Computed values

| compound | space group | functional | result |
|---|---|---|---|
| Hf6MnRu5 | Immm | r²SCAN | mean interband ε2 from 800 to 2500 nm 14 |
| Nb (110)/MgF2 (110) interface | - | r2SCAN+rVV10 with HSE06 band edges | electron barrier 2.50 eV |